Simulation summary

Q: What does DFT (PBEsol) give for Hf5In [P-62m]?
A: The mass density is 13.04 g/cc, the mean NN distance is 3.092 Å, the lattice constant a is 5.417 Å, the c-axis lattice parameter is 5.048 Å and the average distance from the Hf site to its 12 nearest neighbors is 3.117 Å.

Q: What does DFT (r2SCAN) give for Pb4PtS2Se3 [R3m]?
A: The mass density is 8.593 g/cc, the mean NN distance is 2.881 Å, the lattice constant a is 4.178 Å, the c-axis lattice parameter is 50.81 Å and the average distance from the Pt site to its 6 nearest neighbors is 2.636 Å.

Task: estimate the DFT (r2SCAN) result for AgCu2InSe4 [I-42m].
Answer: mass density 5.826 g/cc, mean NN distance 2.441 Å, lattice constant a 5.764 Å, c-axis lattice parameter 11.42 Å and average distance from the Cu site to its 4 nearest neighbors 2.389 Å

Task: estimate the r2SCAN+U result for tetragonal LiMnO2 [I41/amd].
Answer: mass density 4.22 g/cc
When LiMnO2 (orthorhombic, Pmmn) is measured, the density is 4.2 g/cm³.

Task: estimate the DFT (r2SCAN) result for SrSnGeO5 [C2/c].
Answer: mass density 5.50 g/cc and cohesive energy per atom 5.19 eV per atom

Q: What does HSE06+D3 give for BiSbSSeTe [Pm]?
A: The mass density is 6.413 g/cc, the mean NN distance is 2.764 Å, the lattice constant a is 7.136 Å, the unit-cell parameter b is 4.106 Å, the c-axis lattice parameter is 10.41 Å and the lattice parameter β (conventional cell) is 104.9 deg.

Task: estimate the DFT (r2SCAN) result for Hf7TeO16 [P1].
Answer: mass density 9.58 g/cc, formation energy with respect to competing phases 37 meV/atom and cohesive energy per atom 7.27 eV per atom

Q: What does DFT (r2SCAN) give for NaGeTe2 [P2/m]?
A: The mass density is 4.41 g/cc, the formation energy with respect to competing phases is 15 meV/atom, the cohesive energy per atom is 2.89 eV per atom and the density of states at the Fermi energy is 0.03 per eV per atom.

Task: estimate the DFT (r2SCAN) result for Cr4ZrN5 [P6_3/mmc].
Answer: mass density 6.43 g/cc, formation energy with respect to competing phases 50 meV/atom, cohesive energy per atom 5.39 eV per atom and density of states at the Fermi energy 0.00 per eV per atom

Q: What does DFT (r2SCAN) give for Y3RhSn3Ge2 [P-62m]?
A: The mass density is 7.11 g/cc.

Task: estimate the rev-vdW-DF2 result for Pt2TlBi [P-6m2].
Answer: mass density 14.86 g/cc, formation energy with respect to competing phases 0 meV/atom and density of states at the Fermi energy 0.40 per eV per atom

Q: What does r2SCAN+rVV10 give for CsLa2AgSe4 [C2/m]?
A: The mass density is 5.54 g/cc, the formation energy with respect to competing phases is 42 meV/atom and the cohesive energy per atom is 4.69 eV per atom.